With r2SCAN+SOC, we obtain for LuScAu2O6 (P2/m) a unit-cell volume (10 atoms) of 134.1 Å³.

With PBEsol, we obtain for GaBAs₂ (R3m) a unit-cell volume (hexagonal axes) of 215.8 Å³ and a number of atoms in the cell of 12.

Calculations on Ca2TiSnO6 (P4/mmm) with PBE yield a unit-cell volume (10 atoms) of 125.9 Å³ and a volume per atom of 12.59 Å³.

Calculations on CaPbF₄ (P4/mmm) with r2SCAN yield a unit-cell volume of 91.92 Å³ and a number of atoms in the cell of 6.